DFT results

formula	space group	functional	remark	result
magnesium metasilicate ilmenite	-	DFT-PBE	-	conventional cell volume (hexagonal axes) 271.4 Å³; number of atoms in the cell 30
Sc₂GeSe₄	C2/m, no. 12	DFT-r2SCAN	-	conventional cell volume (Z = 2) 343.5 Å³
Sc₂NbB₅	Cmcm, no. 63	DFT-r2SCAN	-	conventional cell volume (Z = 4) 332.5 Å³
TbCu₄Au	F4̄3m, no. 216	DFT-r2SCAN	-	conventional cell volume (24 atoms) 352.3 Å³
lithium chloride	P6₃mc, no. 186	MACE-MPA-0 (machine-learned potential)	-	conventional cell volume (4 atoms) 86.18 Å³
GeSSe	P21/c	PET-MAD-S 1.6+D3(BJ) (machine-learned potential)	-	conventional cell volume 310.1 Å³; number of atoms in the cell 12
Si2CGe	P3m1	PET-OMAD-S (machine-learned potential)	-	conventional cell volume (4 atoms) 59.89 Å³
MgHf₄Zn₅	P4/mmm, no. 123	DFT-PBEsol	-	conventional cell volume 172.4 Å³; number of formula units Z 1
silicon carbide	Imm2, no. 44	r2SCAN+rVV10	-	conventional cell volume 226.4 Å³; number of formula units Z 8
ZnAl₆As₄Se₄	I4̄2m, no. 121	r2SCAN+rVV10	-	conventional cell volume 696.6 Å³; number of formula units Z 2; volume per atom 23.22 Å³
ordered Al₀.₅In₀.₅P₀.₅As₀.₅	I2₁2₁2₁, no. 24	DFT-PBE	-	conventional cell volume (16 atoms) 396.6 Å³
CsNaMnS₃	Cmcm, no. 63	r2SCAN+rVV10	-	conventional cell volume (Z = 4) 599.8 Å³; volume per atom 24.99 Å³
In₄NP₂As	P4̄m2, no. 115	PET-OMat-S (machine-learned potential)	-	conventional cell volume (Z = 1) 193.0 Å³
MnRhPtAl	F4̄3m, no. 216	PET-OMat-S (machine-learned potential)	-	conventional cell volume 228.2 Å³; number of atoms in the cell 16
Ni₅LiP	P4/mmm, no. 123	DFT-HSE06	doubtful: the cells may be in different spin or electronic states, so their differences needn't come from the stated change	conventional cell volume 78.39 Å³; number of formula units Z 1
W8Al3B	P422	DFT (LDA)	-	conventional cell volume (Z = 1) 170.0 Å³
NbSi₅C₆	P3m1, no. 156	PET-OMat-S (machine-learned potential)	-	conventional cell volume (Z = 1) 133.6 Å³
Li3Mn7Cu3P7	Cm	DFT-r2SCAN	-	conventional cell volume (Z = 2) 632.8 Å³; volume per atom 15.82 Å³
cubic perovskite BaNbO₃	Pm3̄m, no. 221	rMS-RPBEl	-	conventional cell volume (5 atoms) 69.89 Å³
CaPSe₃	P2₁/c, no. 14	PET-OMAD-S (machine-learned potential)	-	conventional cell volume (Z = 4) 481.0 Å³
HfNbTiO₆	Imm2, no. 44	MACE-MPA-0 (machine-learned potential)	-	conventional cell volume 187.2 Å³; number of formula units Z 2; volume per atom 10.40 Å³
Ac2MnVO6	C2/m	r2SCAN+U	-	conventional cell volume 260.0 Å³; number of atoms in the cell 20
gold	I4/mmm, no. 139	MACE-MPA-0 (machine-learned potential)	-	conventional cell volume (2 atoms) 36.44 Å³; volume per atom 18.22 Å³
Ru2TiGe	Fm-3m	vdW-DF3-opt2	-	conventional cell volume 220.8 Å³; number of atoms in the cell 16